LuGaO3 in P63/mmc was studied in DFT-LDA, where its cell volume equals 117.5 Å³, its number of atoms in the cell equals 10 and its volume per atom equals 11.75 Å³.

Au4TiMg in Cmmm, No. 65 was studied in DFT (PBEsol), where its cell volume equals 199.8 Å³, its number of atoms in the cell equals 12 and its volume per atom equals 16.65 Å³.

Within r2SCAN meta-GGA, antiperovskite SnSc3C is found to have a cell volume of 92.55 Å³ and a number of formula units Z of 1.

La2KTe2 in P4/nmm, No. 129 was studied in r2SCAN meta-GGA, where its cell volume equals 428.4 Å³ and its number of formula units Z equals 2.

LuSi in P21/m was studied in PET-MAD-S 1.6 (machine-learned potential), where its cell volume (Z = 2) equals 78.77 Å³.

Within TM, LaNiPtSn2 in P4/nmm is found to have a cell volume (10 atoms) of 208.1 Å³ and a volume per atom of 20.81 Å³.

Nb in Im-3m, No. 229 was studied in GFN1-xTB (tight binding), where its cell volume (2 atoms) equals 38.15 Å³.

Ti4HfN4 in I4/m, No. 87 was studied in SevenNet-0 (machine-learned potential), where its cell volume (Z = 2) equals 199.3 Å³.

Within PET-MAD-S 1.6 (machine-learned potential), Ir3S8 in R-3 is found to have a cell volume (hexagonal axes, Z = 3) of 553.0 Å³.

AlTlPAs in Cc, No. 9 was studied in PET-OMat-S (machine-learned potential), where its cell volume equals 410.2 Å³ and its number of atoms in the cell equals 16.

Within HISS, NbTaB2 in Pmc21 is found to have a cell volume (8 atoms) of 89.20 Å³ and a volume per atom of 11.15 Å³.

chalcopyrite InAgTe2 was studied in optB88-vdW, where its cell volume equals 559.3 Å³, its number of atoms in the cell equals 16 and its volume per atom equals 34.95 Å³.

AlBNAs in P3m1 was studied in r2SCAN+rVV10, where its cell volume equals 56.00 Å³ and its number of atoms in the cell equals 4.

Within PET-MAD-S 1.6 (machine-learned potential), SnGe2N4 in Imma, No. 74 is found to have a cell volume (28 atoms) of 308.7 Å³ and a volume per atom of 11.03 Å³.

YPS4 in I-4, No. 82 was studied in DFT (PBEsol), where its cell volume (12 atoms) equals 264.7 Å³.

PdRh2La2 in P4/mbm, No. 127 was studied in SevenNet-l3i5 (machine-learned potential), where its cell volume (Z = 2) equals 221.9 Å³.

Al2BaS2Se2 in Cccm, No. 66 was studied in PET-OMAD-S+D3(BJ) (machine-learned potential), where its cell volume (Z = 4) equals 710.4 Å³.

Within r2SCAN meta-GGA, MoBiSrLiO6 in P21/m, No. 11 is found to have a cell volume (Z = 2) of 324.6 Å³ and a volume per atom of 16.23 Å³.

rutile-type CaCl2 was studied in r2SCAN meta-GGA, where its cell volume equals 170.9 Å³ and its number of formula units Z equals 2.

Within DFT (PBEsol), BeZnGe2Sb3P in P1 is found to have a cell volume (8 atoms) of 193.7 Å³.

PbGeSTe in Pmmn, No. 59 was studied in DFT (PBE), where its cell volume (8 atoms) equals 218.0 Å³.

Within AM05, Zn2MgBeS4 in P-42m, No. 111 is found to have a cell volume of 149.5 Å³ and a number of atoms in the cell of 8.

MgBa2As2 in Ibam, No. 72 was studied in r2SCAN meta-GGA, where its cell volume (20 atoms) equals 642.4 Å³ and its volume per atom equals 32.12 Å³.

TiHfO4 in P21, No. 4 was studied in DFT (PBEsol), where its cell volume equals 124.9 Å³ and its number of atoms in the cell equals 12.

Cs2TlRuF6 in Fm-3m was studied in r2SCAN meta-GGA, where its cell volume equals 798.3 Å³, its number of formula units Z equals 4 and its volume per atom equals 19.96 Å³.

Cs3Re3S4I4 in Fm-3m was studied in r2SCAN+rVV10, where its cell volume equals 3940 Å³ and its number of formula units Z equals 8.

Within PET-MAD-S 1.6 (machine-learned potential), CdAlF6 in R-3 is found to have a cell volume (hexagonal axes) of 305.3 Å³, a number of atoms in the cell of 24 and a volume per atom of 12.72 Å³.

Mn4NbZr in P-3m1, No. 164 was studied in r2SCAN meta-GGA (remark: doubtful: the cells may be in different spin or electronic states, so their differences needn't come from the stated change), where its cell volume (12 atoms) equals 187.6 Å³.

Sr2YFeO6 in Fm-3m was studied in LAK, where its cell volume equals 533.5 Å³ and its number of formula units Z equals 4.

Within r2SCAN meta-GGA, PdCu2Au in I4/mmm is found to have a cell volume of 110.6 Å³ and a number of formula units Z of 2.

La2MgHfO6 in P21/c was studied in DFT (PBE), where its cell volume (Z = 2) equals 269.0 Å³.

Within DFT (PBEsol), AlInCuLiTe3S in P1, No. 1 is found to have a cell volume of 213.3 Å³ and a number of atoms in the cell of 8.